Calculated properties

As1 Ga4 In2 P3 Sb2 (C2) was studied in HSE, where its unit cell volume (24 atoms) equals 605.0 Å³. Li6CdCl8 (Fm-3m) was studied in GGA-PBE, where its conventional cell volume (Z = 4) equals 1144 Å³. C1 N1 Nb1 Zr1 (Pmm2) was studied in r²SCAN, where its conventional cell volume equals 48.25 Å³ and its number of formula units Z equals 1. Within GGA-PBEsol, V2 W7 (P-3m1) is found to have a unit cell volume of 135.9 Å³ and a number of formula units Z of 1.